[r2SCAN] orthorhombic YScPt2 (Amm2, #38): ρλ along the worst axis = 20.3 ×10⁻¹⁶ Ω m²
[r2SCAN] hexagonal Hf6RuTe2 (P-62m, #189): theoretical band gap with SOC = 0.00 eV
[r2SCAN] monoclinic AgPdZr2F11 (C2/m, #12) (remark: has imaginary modes; without LO-TO splitting): ω_max(Γ) = 616 1/cm
[PBEsol] monoclinic Ga6PAs5 (Pm, #6), Sn replacing Ga (SnGa) (site 3 of 6), 1 in every 12 substituted (remark: doubtful): energy of substitution = 1.21 eV
[r2SCAN+rVV10] P-3m1 Sc2C(0001) on Pnma TiSi(110): work of interfacial separation = 2.66 J m⁻², minimum atom–atom distance between film and substrate = 2.62 Å, Φ(film) − Φ(substrate) = -0.0436 eV
[r2SCAN] RaCaPd2O6 (P3m1): theoretical min. direct gap = 1.963 eV
[PET-OMat-S+D3(BJ) (machine-learned potential)] tetragonal CuHg2AlS4 (I-42m, #121): compression modulus = 70 GPa
[PBEsol] Cd2HgZnTe4 (P3m1) (remark: without LO-TO splitting): ω_max(Γ) = 180 1/cm
[r2SCAN+rVV10] orthorhombic EuBrCl (Pnma, #62): occupied Cl 3p band center relative to the valence band maximum = -5.39 eV
[r2SCAN] tetragonal Cs2HgF4 (I4/mmm, #139): rms atomic displacement of cesium per Cartesian direction at 0 K = 0.050 Å, rms atomic displacement of mercury per Cartesian direction at 0 K = 0.036 Å, rms atomic displacement of fluorine per Cartesian direction at 0 K = 0.085 Å
[r2SCAN with HSE06 band edges] germanium (Ge), Co on a lattice site (CoGe) (remark: further charges may be stable): no-phonon line energy for electron trapping by the defect in charge state 0 = 0.60 eV, lattice reorganization energy λ (e⁻ capture, initial q = 0) = 0.14 eV, mean phonon energy Eph for capture of an electron by the 0 charge state = 23 meV, HR factor S, lower limit (e⁻ capture, charge state 0) = 6.2, classical energy barrier to non-radiative electron capture by the defect in charge state 0 = 0.36 eV, emission peak energy for radiative electron capture in charge state 0 = 0.46 eV
[HSE06] Rb2K2BeAs2 (R-3m), (11-20) surface, 8.5 Å film: theoretical band gap Eg = 0.69 eV